* TaO(PO₄) (Pnma), vacant O site (VO), on the 4a site, fractional coordinates 0, 0, 0: r2SCAN with HSE06 band edges (remark: further charges may be stable; By its imaginary polar vibration the perfect crystal would distort at 0 K, and these numbers are for the undistorted form) transition level above valence band (+2/+1) 3.54 eV, transition level below conduction band (+2/+1) 1.02 eV
* AlGa₃O₆ (Pc): DFT-PBEsol volume 9.2 Å³/atom
* Ca₂P₂S₆ (P2₁/c): DFT-r2SCAN mean Bader charge (Ca) 1.57 e, mean Bader charge (P) 1.35 e, mean Bader charge (S) -0.98 e
* Mn₂Co₄AlSi (R3̄m): DFT-r2SCAN largest atomic moment 2.94 μB, magnetisation 1.18 T, size of the spin polarisation at Fermi level 90 %, lead of parallel spins over the best other order 36 meV per magnetic atom